| Formula | Symmetry | Theory | Result |
|---|---|---|---|
| Na₃PTe₄ | Pmn2₁, no. 31 | r²SCAN | unit cell volume 532.0 Å³; number of formula units Z 2 |
| Ir₄Rh₅ | I4/mmm, no. 139 | r²SCAN | unit cell volume 250.8 Å³; number of formula units Z 2; volume per atom 13.93 Å³ |
| HfTaAl | P6₃/mmc, no. 194 | DFT-LDA | unit cell volume (6 atoms) 104.8 Å³ |
| AgBi₂F₈ | C2/m, no. 12 | SevenNet-0 (machine-learned potential) | unit cell volume 321.4 Å³; number of atoms in the cell 22 |
| PaPtGa | F4̄3m, no. 216 | r²SCAN | unit cell volume (Z = 4) 271.2 Å³; volume per atom 22.60 Å³ |
| CoAgGaSb | Pmn21 | GGA-PBE | unit cell volume 140.5 Å³; number of formula units Z 2 |
| MnI₂·2H₂O | Immm, no. 71 | r2SCAN+rVV10 | unit cell volume 299.5 Å³; number of atoms in the cell 18 |
| Sc₄SbTe₃S | Cm, no. 8 | SevenNet-l3i5 (machine-learned potential) | unit cell volume (Z = 2) 477.3 Å³ |